Simulation summary

Crystal, Symmetry, System, Functional, Remark, Result
FeSnMgF6, C2, "neutral O interstitial, 27-atom host supercell", HSE06 hybrid DFT, -, calculated gap between the highest occupied and lowest unoccupied levels 0.066 eV; net spin magnetic moment per cell 14 μB; maximum local spin moment 4.117 μB
Cd0.625Zn0.375Se/Hg0.1875Zn0.6875Cd0.125S0.375Se0.625 interface on a (001) InP substrate, -, -, HSE06 + SOC, -, conduction band discontinuity ΔEc (positive if higher in Hg0.1875Zn0.6875Cd0.125S0.375Se0.625) 0.0299 eV; valence band discontinuity ΔEv (positive if higher in Cd0.625Zn0.375Se) -0.0468 eV; calculated band gap Eg of Cd0.625Zn0.375Se 1.62 eV; calculated band gap Eg of Hg0.1875Zn0.6875Cd0.125S0.375Se0.625 1.60 eV
Al3CuIr2Sc3, P-62m, -, r2SCAN meta-GGA, -, electric field gradient (EFG) Vzz at scandium nuclei 2.84 ×10²¹ V/m²; asymmetry parameter of the electric field gradient at Sc 0.61; abs(CQ) for Sc 15.1 MHz; highest pure quadrupole resonance frequency of scandium 3.12 MHz; electric field gradient (EFG) Vzz at aluminum nuclei 1.04 ×10²¹ V/m²; asymmetry parameter of the electric field gradient at Al 0.17
B2 AlIr(110), -, -, r2SCAN+rVV10, -, surface energy γ 2.27 J/m²
Ge5Si7, P-4m2, "neutral interstitial Ge, Ge-rich limit, 48-atom supercell", HSE06 hybrid DFT, doubtful: it includes the strain energy of another functional's geometry, E_f 4.59 eV
tetragonal NbYO4(112), I4_1/a, "terminated by O over 2 O, from the bulk band edges", HSE06 hybrid DFT, -, surface electron affinity χ 2.99 eV
Ru2SnSe4, P6_3/mmc, -, r2SCAN+rVV10, -, V/N 20.6 Å³ per atom
SnIn5Ca6, Cmmm, -, r2SCAN meta-GGA, -, λ at the reflectance dip 480 nm; R_min at the reflectivity dip 50 %